Simulation summary

r2SCAN+D4 run on Ba₂V₂Te₂O₁₁ in P2₁/m, monoclinic finished: conventional cell volume (34 atoms) = 547.1 Å³
DFT-r2SCAN run on Ti₅WGe₂Si₂ in Cmmm, orthorhombic finished: conventional cell volume = 305.7 Å³, number of formula units Z = 2
DFT-r2SCAN run on Ho₂Re₃Si₅ in P4/mnc, tetragonal finished: conventional cell volume (Z = 4) = 655.2 Å³, volume per atom = 16.38 Å³
DFT-PBEsol run on In₄AlAsSb₄ in R3m, rhombohedral finished: conventional cell volume (hexagonal axes, 30 atoms) = 966.5 Å³